Computed values

rhombohedral molybdenum disulfide, atomically thin sheet, 1L nanosheet; DFT-LDA; cleavage energy: 0.33 J/m²
beta-gallium selenide, atomically thin sheet, 2L; MACE-MPA-0+D3(BJ) (machine-learned potential); cleavage energy: 0.34 J/m²
ordered In0.5Ga0.5S in R3m, atomically thin sheet, 1L nanosheet; PET-MAD-S 1.6+D3(BJ) (machine-learned potential); cleavage energy: 0.31 J/m²
ordered GaSe0.5S0.5 in R3m, atomically thin sheet, 3L; PET-OMAD-S+D3(BJ) (machine-learned potential); cleavage energy: 0.48 J/m²
WSSe in Cm, sheet, 1 layer; SevenNet-0+D3(BJ) (machine-learned potential); cleavage energy: 0.52 J/m²
CdZnCl2Br2 in Cm, sheet, 1 layer; PBE+D3(BJ); cleavage energy: 0.20 J/m²
ordered In0.5Ga0.5Se in R3m, atomically thin sheet, 3L; PET-MAD-S 1.6+D3(BJ) (machine-learned potential); cleavage energy: 0.29 J/m²
Hf2ZrSe6 in P-31m, atomically thin sheet, 3L; PBE+D3(BJ); cleavage energy: 0.46 J/m²
bismuth telluride (Bi2Te3) in R-3m, atomically thin sheet, 3L; PET-OMat-S+D3(BJ) (machine-learned potential); cleavage energy: 0.42 J/m²
In4Ga2Se5S in Cm, atomically thin sheet, 2L; PBE+D3(BJ); cleavage energy: 0.31 J/m²
HfTaTe4 in P2/m, sheet, 2 layers; r²SCAN+D3(BJ); cleavage energy: 0.42 J/m²
LaYGeI2 in R3m, atomically thin sheet, 2L; DFT-LDA; cleavage energy: 0.13 J/m²
1T-hafnium disulfide in P-3m1, atomically thin sheet, 5L; PET-OMAD-S+D3(BJ) (machine-learned potential); cleavage energy: 0.70 J/m²
NbMoS4 in Cm, sheet, 1 layer; PBE+D3(BJ); cleavage energy: 0.59 J/m²
BP in Fmm2, sheet, 2 layers; DFT-LDA; cleavage energy: 0.14 J/m²
ordered GaTe0.5Se0.5 in P3m1, atomically thin sheet, 3L; PBE+D3(BJ); cleavage energy: 0.33 J/m²
monoclinic indium monoselenide, atomically thin sheet, 2L; PET-OMAD-S+D3(BJ) (machine-learned potential); cleavage energy: 0.85 J/m²
tetragonal tin monoxide, atomically thin sheet, 3L; DFT-LDA; cleavage energy: 0.58 J/m²
4Hb-tantalum diselenide in P6_3/mmc, atomically thin sheet, 4L; PBE+D3(BJ); cleavage energy: 0.62 J/m²
ordered W0.5Mo0.5Te2 in Pmn2_1, atomically thin sheet, 4L; DFT (r2SCAN) (remark: doubtful: it includes the strain energy of another functional's geometry); cleavage energy: -0.09 J/m²
SnGeBi4Te8 in Cm, atomically thin sheet, 2L; PBE+D3(BJ); cleavage energy: 0.51 J/m²
TaTi2Se6 in C2/m, atomically thin sheet, 1L nanosheet; r²SCAN+rVV10; cleavage energy: 0.35 J/m²
Mg2ZnCl6 in C2/m, atomically thin sheet, 1L nanosheet; DFT-LDA; cleavage energy: 0.15 J/m²
HfTiS2Se2 in P2/m, sheet, 2 layers; PBE+D3(BJ); cleavage energy: 0.49 J/m²